Within r2SCANh, RuLaCa<sub>2</sub>O<sub>6</sub> [Pc, #7] is found to have a band gap by r2SCANh of 2.42 eV and an excess of the least direct gap over the band gap by r2SCANh of 0.15 eV.